Computed values

1. CuScSnS3 (Cmcm): r²SCAN shifted to the HSE06 gap calculated onset above band gap 0.77 eV, onset of direct absorption at 10 per μm 2.82 eV, direct absorption at 589 nm 0.00 per μm, efficiency of an ideal solar cell 0.5 μm thick by direct absorption 9.5 %
2. Ti4GaSn (P-6m2): DFT-PBEsol volume 16.7 Å³/atom
3. Sr3GeTe4 (Pmn21): r²SCAN+rVV10 energy of formation -1.49 eV/atom
4. PdIn6Ga2O8 (Fm-3m): DFT-r2SCAN mean on site force constant (Pd) 314 N/m, mean on site force constant (In) 179 N/m, mean on site force constant (Ga) 294 N/m, mean on site force constant (O) 171 N/m
5. Hf2Zr2CN3 (R-3m): PET-MAD-S 1.6 (machine-learned potential) shear modulus (Hill average) 142.3 GPa, Young's modulus (Hill average) 346.2 GPa, elastic constant C11 389.1 GPa, elastic constant C12 103.6 GPa, elastic constant C13 124.9 GPa, elastic constant C33 347.9 GPa
6. KLiNp2Cl8 (P-1): r²SCAN+rVV10 effective density of valence states at 300 K 3.3e+20 per cm³, distance to the next valence band of its spin 0.03 eV, distance to the valence top of the other spin 2.61 eV
7. K3Ta2AsS11 (010) (Cc), terminated by half a layer of K over S, half a layer of K and S, from the bulk band edges: DFT-r2SCAN surface electron affinity 2.43 eV
8. Mg2Au5Ga (I4/mmm): DFT-r2SCAN field gradient Vzz (Mg) 0.40 ×10²¹ V/m², field gradient's asymmetry (Mg) 0.45, quadrupole coupling size (Mg) 1.91 MHz, highest NQR line (Mg) 0.553 MHz, field gradient Vzz (Ga) 2.85 ×10²¹ V/m², field gradient's asymmetry (Ga) 0.00